Simulation summary

Within r2SCAN meta-GGA, Ru3Pt3Ga10 (P-4n2, #118) is found to have a cell volume of 488.0 Å³ and a number of atoms in the cell of 32.

Ta5Rh2 (I4/mmm) was studied in r2SCAN meta-GGA, where its volume of the unit cell (Z = 2) equals 236.6 Å³.